Crystal; Symmetry; Method; Result
CsMgRhCl6; P312; r2SCAN+rVV10; "unit-cell volume (9 atoms) 264.0 Å³; volume per atom 29.33 Å³"
LiRhTiO4; Imma, orthorhombic; hybrid DFT (HSE06); "unit-cell volume 294.8 Å³; number of atoms in the cell 28"
RbScS2; R-3m, rhombohedral; r2SCAN+rVV10; "unit-cell volume (hexagonal axes) 287.8 Å³; number of formula units Z 3"
LaCuO2; P4/mmm, tetragonal; DFT (r2SCAN); "unit-cell volume 53.64 Å³; number of formula units Z 1"
SiGe; P-3m1; MS2; "unit-cell volume 85.35 Å³; number of atoms in the cell 4"
Sc2Co3Cu4; Fmmm, orthorhombic; DFT (r2SCAN); "unit-cell volume 478.9 Å³; number of atoms in the cell 36; volume per atom 13.30 Å³"
MgTiO3 (magnesium titanate); C2/m, monoclinic; SevenNet-l3i5+D3(BJ) (machine-learned potential); "unit-cell volume (Z = 4) 209.3 Å³; volume per atom 10.46 Å³"
HfZr2N; C2, monoclinic; DFT (PBEsol); "unit-cell volume 279.9 Å³; number of atoms in the cell 16; volume per atom 17.49 Å³"
CaO (calcium oxide); -; MS2; unit-cell volume (Z = 4) 111.1 Å³
ordered Sn0.5Ge0.5; Pm, monoclinic; MACE-MPA-0 (machine-learned potential); "unit-cell volume 345.9 Å³; number of atoms in the cell 12"
LaCS; C2/m, monoclinic; DFT (PBEsol); "unit-cell volume (12 atoms) 254.4 Å³; volume per atom 21.20 Å³"
VTaCSi; R3m; PET-MAD-S 1.6 (machine-learned potential); unit-cell volume (hexagonal axes, 12 atoms) 151.7 Å³
V3Cr2C2N3; R3m, rhombohedral; MACE-MPA-0 (machine-learned potential); "unit-cell volume (hexagonal axes) 257.9 Å³; number of formula units Z 3"
Cs4Ag2Te3; C2/c; DFT (r2SCAN); "unit-cell volume 1774 Å³; number of atoms in the cell 36"
RbK2Tl2In2I7; I4/mmm, tetragonal; hybrid DFT (HSE06); unit-cell volume (Z = 2) 1275 Å³
C17H16O2S; P-1; r2SCAN+rVV10; "unit-cell volume 658.1 Å³; number of formula units Z 2"
Ti2Cu2Be15; R-3m, rhombohedral; DFT (r2SCAN); "unit-cell volume (hexagonal axes, 57 atoms) 522.7 Å³; volume per atom 9.170 Å³"
LuRh2B; P6_222, hexagonal; DFT (r2SCAN); "unit-cell volume (12 atoms) 179.6 Å³; volume per atom 14.97 Å³"
Mo2BP; P63/mmc; DFT (r2SCAN); "unit-cell volume 102.9 Å³; number of formula units Z 2"
ZnNi2ZrO5; Pmma; r2SCAN+U; unit-cell volume (72 atoms) 796.3 Å³
CeOTe; F-43m, cubic; DFT (PBEsol); "unit-cell volume 291.1 Å³; number of atoms in the cell 12; volume per atom 24.26 Å³"
ScZr3Ru4; Im-3m, cubic; DFT (r2SCAN); "unit-cell volume 272.8 Å³; number of formula units Z 2"
Ru2In3Pb; Fmmm; GAM; "unit-cell volume (24 atoms) 552.4 Å³; volume per atom 23.02 Å³"
CaSb2Te4; R-3m, rhombohedral; HSEsol; "unit-cell volume (hexagonal axes) 669.1 Å³; number of formula units Z 3; volume per atom 31.86 Å³"